Q: What does r2SCAN+U shifted to the HSE06 gap give for Bi25FeO40 (P23)?
A: The α_direct at λ = 589 nm is 0.00 per μm and the ideal solar cell efficiency η (thickness L = 0.5 μm, direct absorption) is 7.7 %.

Q: What does r2SCAN shifted to the HSE06 gap give for TlBa2SbO6 (Fm-3m)?
A: The α_direct at λ = 589 nm is 5.8 per μm and the ideal solar cell efficiency η (thickness L = 0.5 μm, direct absorption) is 17.1 %.

Task: estimate the r2SCAN shifted to the HSE06 gap result for half-Heusler ZrCoSb.
Answer: α_direct at λ = 589 nm 0.00 per μm and ideal solar cell efficiency η (thickness L = 0.5 μm, direct absorption) 6.7 %